{"formula": "YPt2(100) grown on AgIn5Se8(001)", "xc": "r2SCAN+rVV10", "remark": "this method failed a lab check: work of separation", "work of separation [J/m²]": 1.88}